[r2SCAN+SOC] Y7LuC3N (space group R3m, No. 160): cell volume V (hexagonal axes) = 798.2 Å³, number of atoms in the cell = 36
[r2SCAN meta-GGA] Sn2GeSi (space group P-4m2, No. 115): cell volume V = 111.8 Å³, number of formula units Z = 1
[GGA-PBEsol] Ta2Se (space group C2/m, No. 12): volume of the conventional unit cell (Z = 8) = 433.2 Å³
[TM] SrAgPdGe2 (space group I-4m2, No. 119): cell volume = 200.8 Å³, number of formula units Z = 2
[r2SCAN meta-GGA] ScZr3N5 (space group Pnma, No. 62): cell volume (36 atoms) = 438.1 Å³
[PET-OMat-S+D3(BJ) (machine-learned potential)] oxygen (space group P3_221, No. 154): unit cell volume = 119.8 Å³, number of atoms in the cell = 9
[HSE06 hybrid DFT] AgTe (space group Pnma): unit cell volume (Z = 16) = 860.2 Å³, volume per atom = 26.88 Å³
[r2SCAN meta-GGA] InAlCl4 (space group C2/c, No. 15): unit-cell volume = 703.9 Å³, number of formula units Z = 4